Computed values

r²SCAN run on Zn2GeAs4 (Pnma, #62), (001) facet, 2 As termination above 2 Zn, from the bulk band edges finished: surface ionization potential = 4.91 eV
r2SCAN+rVV10 with HSE06 band edges run on F-43m BP(110) on I41/amd HfSiO4(101) finished: valence band offset ΔE_v (positive if lower in HfSiO4) = 3.40 eV, conduction band offset ΔE_c (positive if lower in HfSiO4) = -1.94 eV
r2SCAN+rVV10 run on K3Na2SnAs3 (Cmce, #64) finished: distance to the convex hull = 0.0 meV/atom, E_coh = 2.58 eV/atom, D_calc = 3.22 g cm⁻³, formation energy E_f calculated with spin–orbit coupling (SOC) = -0.613 eV/atom
DFT-LDA run on C9Fe3O9Te2 (P-1), at 1 GPa finished: calculated bandgap energy = 1.71 eV